Calculated properties

At the r2SCAN+rVV10 level, CuC2S2O6F6 (space group P-1, No. 2) shows an electric field gradient V_zz at Cu of -21.8 ×10²¹ V/m², a Cu-site field-gradient asymmetry parameter of 0.02, an abs(C_Q) for Cu of 116 MHz, a highest Cu NQR frequency of 58.0 MHz, an electric field gradient V_zz at C of -3.03 ×10²¹ V/m² and a C-site field-gradient asymmetry parameter of 0.00.
At the r2SCAN meta-GGA level, Sn4PtPdSr2 (space group Amm2, No. 38) shows an electric field gradient V_zz at Pd of -2.40 ×10²¹ V/m², an abs(C_Q) for Pd of 38.4 MHz and a highest Pd NQR frequency of 11.2 MHz.
According to r2SCAN meta-GGA, Au5RhMg2 (space group Pbam, No. 55) has an electric field gradient V_zz at Mg of -0.29 ×10²¹ V/m², a Mg-site field-gradient asymmetry parameter of 0.78, an abs(C_Q) for Mg of 1.41 MHz, a highest Mg NQR frequency of 0.387 MHz, an electric field gradient V_zz at Rh of -4.67 ×10²¹ V/m² and a Rh-site field-gradient asymmetry parameter of 0.12.
According to r2SCAN meta-GGA, Sr7GeN6 (space group Pbcn, No. 60) has an electric field gradient V_zz at Ge of -1.01 ×10²¹ V/m², a Ge-site field-gradient asymmetry parameter of 0.81, an abs(C_Q) for Ge of 4.77 MHz and a highest Ge NQR frequency of 0.751 MHz.
At the r2SCAN meta-GGA level, TaV2Rh (space group Ama2) shows an electric field gradient V_zz at Ta of 25.0 ×10²¹ V/m², a Ta-site field-gradient asymmetry parameter of 0.22, an abs(C_Q) for Ta of 1916 MHz, a highest Ta NQR frequency of 409 MHz, an electric field gradient V_zz at Rh of 0.87 ×10²¹ V/m² and a Rh-site field-gradient asymmetry parameter of 0.96.
At the r2SCAN meta-GGA level, Pd5BaSi2 (space group Immm, No. 71) shows an electric field gradient V_zz at Ba of -6.17 ×10²¹ V/m², a Ba-site field-gradient asymmetry parameter of 0.90, an abs(C_Q) for Ba of 35.2 MHz, a highest Ba NQR frequency of 19.8 MHz, an electric field gradient V_zz at Si of 2.59 ×10²¹ V/m² and a Si-site field-gradient asymmetry parameter of 0.38.
At the r2SCAN+rVV10 level, C3H10Br3NSn (space group P21, No. 4) shows an electric field gradient V_zz at N of -1.27 ×10²¹ V/m², a N-site field-gradient asymmetry parameter of 0.06, an abs(C_Q) for N of 0.628 MHz, a highest N NQR frequency of 0.481 MHz, an electric field gradient V_zz at Sn of -12.7 ×10²¹ V/m² and a Sn-site field-gradient asymmetry parameter of 0.12.
At the r2SCAN+U+rVV10 level, CH7ClCuN2O6 (space group Pnma, No. 62) shows an electric field gradient V_zz at Cu of -10.6 ×10²¹ V/m², a Cu-site field-gradient asymmetry parameter of 0.05, an abs(C_Q) for Cu of 56.3 MHz, a highest Cu NQR frequency of 28.1 MHz, an electric field gradient V_zz at C of 4.36 ×10²¹ V/m² and a C-site field-gradient asymmetry parameter of 0.57.
According to r2SCAN+U, VAlY2O6 (space group P21/c, No. 14) has an electric field gradient V_zz at V of -8.69 ×10²¹ V/m², a V-site field-gradient asymmetry parameter of 0.35, an abs(C_Q) for V of 10.9 MHz and a highest V NQR frequency of 2.31 MHz.
At the r2SCAN meta-GGA level, Sn4PtRhBa2 (space group Amm2, No. 38) shows an electric field gradient V_zz at Rh of -3.18 ×10²¹ V/m².
At the r2SCAN meta-GGA level, InAgCsF6 (space group Imma, No. 74) shows an electric field gradient V_zz at Cs of 4.07 ×10²¹ V/m², a Cs-site field-gradient asymmetry parameter of 0.86, an abs(C_Q) for Cs of 0.338 MHz, a highest Cs NQR frequency of 0.067 MHz, an electric field gradient V_zz at Ag of 23.2 ×10²¹ V/m² and an Ag-site field-gradient asymmetry parameter of 0.11.
At the r2SCAN+rVV10 level, HfAuKTe3 (space group P21/m, No. 11) shows an electric field gradient V_zz at K of 0.62 ×10²¹ V/m², a K-site field-gradient asymmetry parameter of 0.74, an abs(C_Q) for K of 0.910 MHz, a highest K NQR frequency of 0.494 MHz and an electric field gradient V_zz at Hf of -11.1 ×10²¹ V/m².
According to r2SCAN meta-GGA, Al3IrMg3Si2 (space group P-62m, No. 189) has an electric field gradient V_zz at Mg of -0.92 ×10²¹ V/m², a Mg-site field-gradient asymmetry parameter of 0.23, an abs(C_Q) for Mg of 4.43 MHz, a highest Mg NQR frequency of 1.32 MHz, an electric field gradient V_zz at Al of 1.36 ×10²¹ V/m² and an Al-site field-gradient asymmetry parameter of 0.43.
According to r2SCAN+rVV10, MgLuRbS3 (space group Cmcm, No. 63) has an electric field gradient V_zz at Rb of 2.65 ×10²¹ V/m², a Rb-site field-gradient asymmetry parameter of 0.30, an abs(C_Q) for Rb of 8.54 MHz, a highest Rb NQR frequency of 4.34 MHz, an electric field gradient V_zz at Lu of 11.7 ×10²¹ V/m² and a Lu-site field-gradient asymmetry parameter of 0.53.
At the r2SCAN+rVV10 level, AgBiSnS3 (space group P21/m) shows an electric field gradient V_zz at Sn of 6.49 ×10²¹ V/m² and a Sn-site field-gradient asymmetry parameter of 0.17.
At the r2SCAN+U level, V2CrO6 (space group P-1, No. 2) shows an electric field gradient V_zz at Cr of -0.47 ×10²¹ V/m², a Cr-site field-gradient asymmetry parameter of 0.70, an abs(C_Q) for Cr of 1.72 MHz and a highest Cr NQR frequency of 0.926 MHz.